Simulation summary

formula  symmetry  system  method  calculated energy gap [eV]  experiment
F10SrZr2  #15  -  r2SCAN meta-GGA  6.7  -
ordered Al0.25In0.75Br3  #5  (100) biaxial strain, ε∥ = +2.4%, ε⊥ = 0  HSE06+D3  3.8  -
Au4Si  #20  -  r2SCAN meta-GGA  0.0  -
CrI6MnTl  #149  -  HSE06 hybrid DFT  1.2  -
Fr2GdI6Li  #225  -  HSE06 hybrid DFT  3.8  -
AlCr2O8Sr  #8  -  r2SCAN+U  0.0  -
SrCr2O4  Pnma  -  HSE06 hybrid DFT  4.5  -
Zn2GeO4  R-3  -2% uniaxial strain along [0001]  HSE06 hybrid DFT  4.1  unstrained Zn2GeO4 (R-3): band gap = 4.9 eV (300 K)
Cu2CoCl5  Cm  -  HSE06 hybrid DFT  0.0  -
Cl5CrKMn  #15  -  r2SCAN+U+rVV10  1.4  -
O5RuTa  #10  -  r2SCAN+rVV10  0.3  -
Ag4Au5Cu  #123  -  HSE06 hybrid DFT  0.0  -
CrRh6Ta  #123  -  r2SCAN meta-GGA  0.0  -
Rb3Mn2Br5Cl2  I4/mmm  -  HSE06 hybrid DFT  4.6  -
SrNi3Ti4O12  Im-3  -  r2SCAN+U  2.2  -
HfSe8W2  #164  -  rev-vdW-DF2  0.4  -
K2O6OsRu  #146  -  HSE06 hybrid DFT  1.3  -
BaK4P2S8  #72  -  HSE06 hybrid DFT  4.0  -
Nb2O11Te3  #18  -  HSE06 hybrid DFT  3.9  -
C15H16O5  #2  -  HSE06 hybrid DFT  3.5  -
CKN  #9  under an applied pressure of 2 GPa  HSE06 hybrid DFT  6.5  -
NaP3O8  C2/m  -3% uniaxial strain along [001], other dimensions held  DSH  9.3  -
Br6Cs4In  #128  -  r2SCAN+rVV10  0.2  -
Mg3NbFe8  R3m  -  r2SCAN meta-GGA  0.0  -
GaIn3P2Sb2  #160  biaxial ε∥ = +2.4%, (0001) plane  rev-vdW-DF2  0.0  -
AuGe2PdSr  #22  -  HSE06 hybrid DFT  0.0  -
zinc blende SZn  -  -  r2SCAN0  4.4  band gap = 3.54 eV (sphalerite, 298 K)
bridgmanite (MgO3Si)  -  -  r2SCAN meta-GGA  6.9  MgO3Si (enstatite, Pbca): band gap = 8.8 eV (300 K, normal-incidence specular reflectance)
Li2HPO3·H2O  #14  -  HSE06 hybrid DFT  7.9  -
In2Se5  #12  -  HSE06 hybrid DFT  1.5  -
CoCrN2  P63mc  -  r2SCAN meta-GGA  0.0  -
LaMoNb3S14W3  #174  -  r2SCAN+rVV10  1.2  -